Calculated properties

[DFT-PBE] Co4 Cu3 Ni1 (P2): unit cell volume (Z = 1) = 90.39 Å³, volume per atom = 11.30 Å³
[DFT-PBEsol] Sc1 Sn3 (Cmcm): unit cell volume = 383.4 Å³, number of atoms in the cell = 16
[DFT-PBE] AlSbO4 (aluminium antimonate) (P3_121): unit cell volume = 295.1 Å³, number of formula units Z = 3
[r2SCAN+rVV10] I6 K1 Np2 (P-31m): unit cell volume (Z = 1) = 410.9 Å³
[MACE-MPA-0 (machine-learned potential)] N1 Zr3 (P6_322): unit cell volume = 145.9 Å³, number of atoms in the cell = 8
[DFT-PBEsol] As1 O6 P1 Y2 (R3m): unit cell volume (hexagonal axes, Z = 3) = 507.6 Å³
[DFT-r2SCAN] Cu3 Ga2 La1 (Cmmm): unit cell volume = 199.4 Å³, number of atoms in the cell = 12
[PET-MAD-S 1.6 (machine-learned potential)] TaVSe5 (Cmmm): unit cell volume = 1035 Å³, number of formula units Z = 4, volume per atom = 36.98 Å³